DFT results

Within r²SCAN+rVV10, Ca2Zn6Al in R-3m, #166 is found to have a unit cell volume (hexagonal axes) of 962.3 Å³ and a number of atoms in the cell of 54.